Calculated properties

r2SCAN+U predicts that perovskite manganese metastannate (Pnma) has a total magnetic moment per formula unit of 0.00 μB.
r2SCAN+U gives CrNi2LiO4 (Imma) a total magnetic moment per formula unit of 7.00 μB.
r²SCAN predicts that SnZnK2 (Cmcm) has a total magnetic moment per formula unit of 0.00 μB.
r²SCAN predicts that Al7LiO2N6 (P2/m) has a total magnetic moment per formula unit of 0.00 μB.
r2SCAN+rVV10 predicts that PuCuOS (P4/nmm) (remark: the magnetic order is undecided) has a total magnetic moment per formula unit of 5.0 μB.
r²SCAN predicts that Ta5Ni6Sn6 (P31) has a total magnetic moment per formula unit of 0.00 μB.
r²SCAN predicts that Ag2P3O9 (P6_3/mcm) has a total magnetic moment per formula unit of 1.00 μB.
r²SCAN predicts that CuV2Te4 (C2/m) (remark: the magnetic order is undecided) has a total magnetic moment per formula unit of 3.82 μB.